DFT results

PBEsol gives lithium aluminum selenide (LiAlSe2) (space group R3m) a V/N of 22.8 Å³ per atom. r2SCAN gives Zr2TiIr3 intermetallic (space group Immm) a V/N of 17.2 Å³ per atom.